Task: estimate the r2SCAN meta-GGA result for RhMoZr6 [I4/mmm].
Answer: states at the Fermi level per eV per atom of its element (Zr 4d) 0.93, states at the Fermi level per eV per atom of its element (Mo 4d) 0.95 and states at the Fermi level per eV per atom of its element (Rh 4d) 0.51

Task: estimate the HSE06 + spin-orbit coupling result for CB electrons in Zn2YLaAs2O2 [P4mm].
Answer: highest power factor over relaxation time (300 K) 12 ×10¹⁰ W/(m K² s), highest power factor over relaxation time (600 K) 37 ×10¹⁰ W/(m K² s) and highest power factor over relaxation time (900 K) 67 ×10¹⁰ W/(m K² s)